Calculated properties

Formula & Space group & Theory & Result \\
\hline
NiWB & No. 63 & GGA-PBEsol & unit cell volume 123.8 Å³; number of atoms in the cell 12 \\
LiNaRbP & No. 160 & r2SCAN+rVV10 & conventional cell volume (hexagonal axes, Z = 3) 336.8 Å³ \\
Li2CaBr4 & C2/m & r²SCAN & volume of the conventional unit cell (14 atoms) 402.2 Å³ \\
MnCoBi$_2$O$_6$ & No. 15 & r2SCAN+U & cell volume V (40 atoms) 476.8 Å³ \\
NaBaTiBiO6 & F-43m & GGA-PBE & conventional cell volume 546.9 Å³; number of formula units Z 4 \\
AlAgSi$_2$P$_4$ & No. 82 & HSEsol & volume of the conventional unit cell (16 atoms) 307.2 Å³; volume per atom 19.20 Å³ \\
InGeSb & No. 8 & GGA-PBEsol & volume of the conventional unit cell 288.7 Å³; number of formula units Z 4 \\
W$_4$S$_7$Se & No. 8 & optPBE-vdW & volume of the unit cell 462.6 Å³; number of formula units Z 2 \\